Simulation summary

compound  space group  case  theory  result
MgHfF6  #225  -  DD-r2SCANH with spin-orbit coupling  excess of the least direct gap over the band gap by DD-r2SCANH 0.00 eV
GdY3O6  C2  -  r2SCAN and HSE06  electronic permittivity 3.56; ionic permittivity 9.34; refractive index 1.89; birefringence 0.000; reflectance below the gap 0.094; electronic polarisability 16.6 Å³ per formula unit
Ti5WC5  C2/m  -  r²SCAN  elastic constant (C44) 152 GPa; elastic constant (C55) 180 GPa; elastic constant (C66) 150 GPa; elastic constant (C15) -16.6 GPa; elastic constant (C25) 0.7 GPa; elastic constant (C35) 14.8 GPa
Al7As4Sb3  #160  fixed Al7P4Sb3 cell  HSE06  calculated smallest direct gap 1.437 eV
P6/mmm FeSn(0001) on Pmc21 AlGaN2(010) [wurtzite (10-10)]  -  -  r2SCAN+rVV10  shortest distance across 2.16 Å; interface dipole 0.146 eV
Au3Sn4As  #65  -  r²SCAN  interband ε2 (0.5 eV) 170; interband ε2 (0.75 eV) 110; interband ε2 (1 eV) 86; interband ε2 (1.25 eV) 60; interband ε2 (1.5 eV) 42; interband ε2 (2 eV) 21
MoWCoNi2Si4  C2  at 12 GPa  GGA-PBEsol  density of states within about 0.4 eV of the Fermi level 0.489 states/eV per atom
EuSc2Se4  #62  -  r2SCAN shifted to the HSE06 gap  refractive index at long wavelengths 2.78; electronic permittivity 7.75; refractive index at 589 nm 2.86; birefringence at long wavelengths 0.192; birefringence at 589 nm 0.343; onset of direct absorption at 1 per μm 1.48 eV